r²SCAN run on Lu2Fe2Ga2C [#12] finished: cell volume V = 222.7 Å³, number of formula units Z = 2, volume per atom = 15.91 Å³
r²SCAN run on Ti3WN6 [#166] finished: volume of the conventional unit cell (hexagonal axes) = 379.5 Å³, number of atoms in the cell = 30
Hartree-Fock run on Li2MgZrSe4 [#10] finished: conventional cell volume = 178.3 Å³, number of atoms in the cell = 8
PET-OMAD-S (machine-learned potential) run on Pb3CdTe4 [#166] finished: conventional cell volume (hexagonal axes) = 760.8 Å³, number of atoms in the cell = 24, volume per atom = 31.70 Å³
PET-OMat-S (machine-learned potential) run on IrGe2 [#225] finished: unit cell volume (12 atoms) = 214.4 Å³, volume per atom = 17.87 Å³
SG4 run on TiW5Sb2 [P-4m2] finished: volume of the conventional unit cell = 131.5 Å³, number of atoms in the cell = 8
GGA-PBEsol run on CoNi2In3 [P4/mmm] finished: cell volume (Z = 1) = 88.83 Å³
CHGNet 0.3.0 (machine-learned potential) run on CrAsSiO [#129] (remark: doubtful: it relaxed to a cell whose proportions differ from the given one's by over 8%) finished: unit cell volume (Z = 2) = 155.9 Å³
rev-vdW-DF2 run on Hg2(BF4)F [#44] finished: volume of the conventional unit cell (Z = 2) = 271.4 Å³
r²SCAN run on Tc3Ru [#221] finished: volume of the conventional unit cell (4 atoms) = 56.28 Å³
MACE-MPA-0 (machine-learned potential) run on CuAgAl10 [#12] finished: volume of the conventional unit cell = 386.5 Å³, number of atoms in the cell = 24
r²SCAN run on CuAlTe2 [#122] finished: unit-cell volume (Z = 4) = 438.1 Å³, volume per atom = 27.38 Å³
r2SCAN+U run on MnWO4 [P2/c] finished: cell volume = 139.2 Å³, number of atoms in the cell = 12
Stillinger-Weber (force field) run on HgCd2S3 [#186] finished: unit cell volume (Z = 2) = 299.2 Å³
GGA-PBEsol run on AlGa3P2As2 [#8] finished: unit-cell volume = 342.9 Å³, number of formula units Z = 2
EAM (force field) run on Pd2Pb [#194] finished: cell volume (Z = 2) = 117.1 Å³, volume per atom = 19.52 Å³
GGA-PBEsol run on CoRhCu2Al4 [#35] finished: unit cell volume = 202.6 Å³, number of formula units Z = 2, volume per atom = 12.66 Å³
PET-OMat-S (machine-learned potential) run on ScInAlN3 [#99] finished: volume of the unit cell = 134.4 Å³, number of formula units Z = 2
r²SCAN run on RaRhF5 [#71] finished: unit cell volume = 210.1 Å³, number of atoms in the cell = 14
PET-MAD-S 1.6+D3(BJ) (machine-learned potential) run on MgHgZn2Te4 [#82] finished: unit cell volume = 492.2 Å³, number of formula units Z = 2
r²SCAN run on Ge2Si [#6] finished: cell volume V = 261.4 Å³, number of atoms in the cell = 12
r²SCAN run on Dy2Cu12Ga5 [R-3m] finished: unit cell volume (hexagonal axes, Z = 3) = 806.6 Å³
r²SCAN run on PbCdSnTe3 [#156] finished: volume of the unit cell (6 atoms) = 190.4 Å³, volume per atom = 31.73 Å³
OFR2 run on CaAgZn [#12] finished: cell volume (Z = 4) = 254.3 Å³